Simulation summary

According to r2SCAN meta-GGA, tetragonal MgHfPd4Zn2 (P4/mmm) has a formation energy relative to the convex hull of 14 meV/atom, a cohesive energy Ec of 4.10 eV atom⁻¹, an electronic DOS g(EF) of 0.43 per eV per atom, a bare Sommerfeld coefficient of 8.08 mJ/(mol K²), a D_calc of 10.24 g/cm3 and a formation energy E_f calculated with spin–orbit coupling (SOC) of -0.670 eV atom⁻¹. At the PBEsol+DMFT level, the (001) surface of TiTaSn (I4/mmm) (7.3 Å film) shows an electronic heat capacity coefficient of 6.195 mJ/(mol K²).